Simulation summary

Task: estimate the PBEsol + SOC result for PtPdBaSb2 (I4/mmm, no. 139).
Answer: phonon energy ħω below which 50% of the resistivity ρ(77 K) arises 8.3 meV